Calculated properties

formula; symmetry; theory; result
orthorhombic BaCu2CrS4; #23; DFT-r2SCAN; "electron density of states mass 16 m_e; effective density of conduction states at 300 K 1.6e+21 per cm³; distance to the next conduction band of its spin 0.01 eV; hole mass 0.90 m_e; hole density of states mass 0.93 m_e; effective density of valence states at 300 K 2.3e+19 per cm³"
rhombohedral LuGa(BO3)2; #148; DFT-r2SCAN; "electron density of states mass 0.62 m_e; effective density of conduction states at 300 K 1.2e+19 per cm³; distance to the next conduction band 1.43 eV; hole mass 2.0 m_e; hole density of states mass 6.6 m_e; effective density of valence states at 300 K 4.2e+20 per cm³"
monoclinic Na3Ca2WO6; #12; r²SCAN+U; "electron density of states mass 5.5 m_e; effective density of conduction states at 300 K 3.2e+20 per cm³; distance to the next conduction band of its spin 0.08 eV; hole mass 36 m_e; hole density of states mass 21 m_e; effective density of valence states at 300 K 2.5e+21 per cm³"
hexagonal gallium sesquisulfide; -; DFT-r2SCAN; "electron density of states mass 0.30 m_e; effective density of conduction states at 300 K 4.1e+18 per cm³; distance to the next conduction band 0.43 eV; hole mass 1.6 m_e; hole density of states mass 2.8 m_e; effective density of valence states at 300 K 1.2e+20 per cm³"
monoclinic strontium tellurite; #5; DFT-r2SCAN; "electron density of states mass 7.0 m_e; effective density of conduction states at 300 K 4.6e+20 per cm³; distance to the next conduction band 0.00 eV; hole mass 19 m_e; hole density of states mass 10 m_e; effective density of valence states at 300 K 8.1e+20 per cm³"
triclinic CdNi(TeO3)2; #1; r²SCAN+U; "electron density of states mass 2.2 m_e; effective density of conduction states at 300 K 8.4e+19 per cm³; distance to the next conduction band of its spin 0.21 eV; hole mass 1.8 m_e; hole density of states mass 1.8 m_e; effective density of valence states at 300 K 6.3e+19 per cm³"
double perovskite Sr2DySbO6; -; DFT-r2SCAN; "electron density of states mass 0.42 m_e; effective density of conduction states at 300 K 6.9e+18 per cm³; distance to the next conduction band 0.18 eV"
monoclinic rubidium dihydrogen phosphite; #14; DFT-r2SCAN; "electron density of states mass 4.6 m_e; effective density of conduction states at 300 K 2.5e+20 per cm³; distance to the next conduction band 0.00 eV; hole mass 20 m_e; hole density of states mass 17 m_e; effective density of valence states at 300 K 1.8e+21 per cm³"